First-principles data

crystal & symmetry & method & result \\
\hline
K2BaCd2S4 & C2/m & PET-MAD-S 1.6 (machine-learned potential) & cell volume 545.9 Å³; number of atoms in the cell 18; volume per atom 30.33 Å³ \\
triclinic ordered Ta₁.₅Nb₀.₅SnO₆ & P1 & PBEsol0+SOC & cell volume 227.3 Å³; number of atoms in the cell 18 \\
tetragonal Ru₂RhPt & P4mm & PBEsol & cell volume (4 atoms) 55.10 Å³ \\
trigonal Ni₈AuAgSn₂ & P3m1 & MACE-MPA-0 (machine-learned potential) & cell volume (12 atoms) 162.5 Å³ \\
monoclinic Ba₂SnSiGe₂ & Pc & PET-OMat-S (machine-learned potential) & cell volume 360.6 Å³; number of formula units Z 2 \\
rhombohedral MgLu & R3̄m & LDA & cell volume (hexagonal axes, Z = 3) 141.8 Å³; volume per atom 23.63 Å³ \\
rhombohedral InTi₂C & R3m & HSE06 & cell volume (hexagonal axes, Z = 3) 178.2 Å³ \\
tetragonal ordered SrS₀.₅Te₀.₅ & P4/mmm & WC & cell volume (4 atoms) 127.2 Å³ \\